| compound | space group | system | theory | remark | result |
|---|---|---|---|---|---|
| tristrontium aluminate (Sr₃Al₂O₆) | C2/m, #12 | - | r²SCAN | - | shear modulus 21 GPa; Young's modulus 54 GPa |
| Tl₂NiCl₅ | P4/mmm, #123 | - | r2SCAN+U+rVV10 | - | field gradient Vzz (Tl) 7.92 ×10²¹ V/m²; field gradient's asymmetry (Tl) 0.15; field gradient Vzz (Ni) -1.78 ×10²¹ V/m²; field gradient's asymmetry (Ni) 0.00; quadrupole coupling size (Ni) 6.95 MHz; highest NQR line (Ni) 3.48 MHz |
| dimagnesium tricarbide (Mg₂C₃) | C2/m, #12 | - | HSE | - | computed least direct gap 3.10 eV |
| Mg2Al2S5 | P-3m1 | holes | HSE06 with spin–orbit coupling | - | Seebeck coefficient at 900 K (doping 1e+18 per cm³) 734 μV/K; Seebeck coefficient at 900 K (doping 1e+19 per cm³) 536 μV/K; Seebeck coefficient at 900 K (doping 1e+20 per cm³) 338 μV/K; Seebeck coefficient at 900 K (doping 1e+21 per cm³) 142 μV/K |
| K2HgPt(CN)6·2H2O | P21/c | - | r2SCAN+rVV10 | - | electron mass (along b) 0.28 m_e; electron mass (along c) 0.86 m_e |
| monolayer GaS on HfN(100) | - | - | r2SCAN+rVV10 | the sheet didn't stay whole | unrelaxed work of separation 1.911 J/m²; spacing 2.694 Å; work function of the contact 2.247 eV; change of vacuum level on adding the sheet 1.826 eV |
| Fe₂AlSi | P4/mmm, #123 | - | r²SCAN | - | field gradient Vzz (Si) 1.25 ×10²¹ V/m²; field gradient's asymmetry (Si) 0.00 |
| SrCa₂Sc₆O₁₂ | P-3, #147 | - | HSE | - | computed band gap 4.5 eV |
| C14H4Br10 | P-1 | - | r2SCAN+rVV10 | - | electron density of states mass 1.1 m_e; effective density of conduction states at 300 K 2.8e+19 per cm³; distance to the next conduction band 0.39 eV; hole mass 2.0 m_e; hole density of states mass 2.6 m_e; effective density of valence states at 300 K 1.1e+20 per cm³ |
| Cs₄Ag₂PBi | Amm2, #38 | - | HSE | - | lattice constant a 6.849 Å; lattice constant b 11.48 Å; lattice constant c 8.261 Å; density 5.047 g/cm³; mean distance to the nearest neighbour 3.140 Å |
| Ca₂Ag₄Ga₃Al | P-4m2, #115 | - | r²SCAN | - | reflectance (450 nm) 64 %; reflectance (550 nm) 76 %; reflectance (633 nm) 77 %; reflectance (650 nm) 77 % |
| calcite-type zinc(II) carbonate | - | - | vdW-DF-cx | - | elastic constant C33 155 GPa; elastic constant C44 43.7 GPa; elastic constant C66 71.4 GPa |
| zinc-blende GaAs | F-43m | vacancy of As next to interstitial H | HSE | v_As–H_i can rearrange into a lower defect | net spin moment (charge +2) 0 μB; net spin moment (charge 0) 0 μB |
| Fd-3m ScNi2(111) on F-43m CdSe(110) | - | - | r2SCAN+rVV10 with HSE06 band edges | this method failed a lab check: a barrier's change between two metals on one substrate | electron barrier -0.40 eV; hole barrier 1.79 eV |
| monoclinic Pt₆Si₅(001)/tetragonal Zr₃GeO₈(101) | - | - | r2SCAN+rVV10 | - | shortest distance across 1.66 Å; interface dipole 1.88 eV |
| Sr₂FeO₃Br | P4/nmm, #129 | - | r2SCAN+U+rVV10 | - | mean phonon frequency (Sr) 140 cm-1; mean phonon frequency (Fe) 267 cm-1; mean phonon frequency (O) 371 cm-1; mean phonon frequency (Br) 110 cm-1 |